Simulation summary

When Sc2MoSi5 in I4mm is calculated with PBEsol+DMFT, the linear specific heat coefficient γ is 9.376 mJ/(mol K²).
When LaCoGe₃ in No. 107 is calculated with PBEsol+DMFT, the linear specific heat coefficient γ is 4.740 mJ/(mol K²). In experiments on it, the Sommerfeld coefficient is 4.4 mJ/(mol K²).
When V2ZrN in Cmmm is calculated with PBEsol+DMFT, the linear specific heat coefficient γ is 12.788 mJ/(mol K²).
When HfZrMoZn in No. 216 is calculated with PBEsol+DMFT, the linear specific heat coefficient γ is 8.672 mJ/(mol K²).
When Ta₄VN₅ in No. 187 is calculated with PBEsol+DMFT, the linear specific heat coefficient γ is 1.29 mJ/(mol K²).
We ran PBEsol+DMFT on Be₅Fe in No. 216 (remark: doubtful: differences from other cells or methods may come from unequal k-meshes, smearings or other settings) and found that its linear specific heat coefficient γ is 26.544 mJ/(mol K²).
When Hf2Mo2C3 in I4/mmm is calculated with PBEsol+DMFT, the linear specific heat coefficient γ is 8.883 mJ/(mol K²).
When Ti2PtAl3 in P63/mmc is calculated with PBEsol+DMFT, the linear specific heat coefficient γ is 20.460 mJ/(mol K²).
When BaCoRhGe₂ in No. 119 is calculated with PBEsol+DMFT, the linear specific heat coefficient γ is 4.205 mJ/(mol K²).
When Sc4TiC4 in I4/m is calculated with PBEsol+DMFT, the linear specific heat coefficient γ is 16.245 mJ/(mol K²).
We ran PBEsol+DMFT on Ni5SiSe2 in I4/mmm and found that its linear specific heat coefficient γ is 11.648 mJ/(mol K²).
When TiCrP in No. 189 (under biaxial strain of +2.4% in the (0001) plane, other dimensions fixed) is calculated with PBEsol+DMFT, the linear specific heat coefficient γ is 5.073 mJ/(mol K²).
We ran PBEsol+DMFT on CuNb₂Sb₃ in No. 115 (uniaxial [001] strain of -1.5%) and found that its linear specific heat coefficient γ is 9.072 mJ/(mol K²).
We ran PBEsol+DMFT on SrPdAs in P-6m2 and found that its linear specific heat coefficient γ is 3.624 mJ/(mol K²).
When the (001) surface of Sc2Ti2CBi2 in I4/mmm (14.9 Å film) is calculated with PBEsol+DMFT, the linear specific heat coefficient γ is 11.137 mJ/(mol K²).
We ran PBEsol+DMFT on NiTaO₄ in No. 22 (in the FeTaO₄ lattice) and found that its linear specific heat coefficient γ is 24.816 mJ/(mol K²).